DFT results

Q: What does r²SCAN give for a substitutional Sb impurity at the S site (Sb_S) (next to 3 Mg and 3 Pb) in MgPb₂S₃ (P3̄m1) (1 in 12)?
A: The lattice constant a is 4.064 Å, the lattice constant c is 10.14 Å, the mean distance from the doped site to its 6 nearest neighbours is 2.956 Å and the change in volume per atom is 2.538 %.